crystal & space group & method & result \\
\hline
Al8La3Y & P3m1 & r2SCAN meta-GGA & nearest neighbours (Al–Al) 2.78 Å; nearest neighbours (La–Al) 3.29 Å; nearest neighbours (Y–Al) 3.29 Å \\
BaCu2Mg5 & Immm & r2SCAN meta-GGA & nearest neighbours (Mg–Cu) 2.62 Å; nearest neighbours (Ba–Cu) 3.49 Å \\
Cs2CrSe3 & Cmcm & r2SCAN+rVV10 & nearest neighbours (Cr–Se) 2.33 Å; nearest neighbours (Cs–Se) 3.57 Å \\
C6H6CuN5 & Pmmn & r2SCAN+rVV10 & nearest neighbours (C–H) 1.09 Å; nearest neighbours (C–N) 1.15 Å; nearest neighbours (Cu–N) 1.94 Å \\